DFT results

1. AlGa6Zn in Amm2: r²SCAN plasma energy ħω_p 8.98 eV, root-mean-square Fermi velocity 13.6 ×10⁵ m/s, ρλ 8.83 ×10⁻¹⁶ Ω m², lowest plasma frequency ω_p 8.14 eV, largest principal value of ω_p 10.43 eV, ρλ product along the best axis 6.81 ×10⁻¹⁶ Ω m²
2. InGaAs2(100) (P-4m2) [zincblende (110)] on a ZnTe(110) (F-43m) substrate: r²SCAN+rVV10 ideal work of separation 1.16 J/m², minimum distance across the interface 2.42 angstrom, interfacial dipole shift 0.09 eV
3. WC(10-10) (P-6m2) on a ScRh3(100) (Pm-3m) substrate: r²SCAN+rVV10 work of separation W_sep 4.88 J/m², minimum interfacial distance 1.96 angstrom, contact potential V_c 0.47 eV
4. Hf4BN3 in Pm-3m: PET-MAD-S 1.6 (machine-learned potential) V/N 12.2 Å³/atom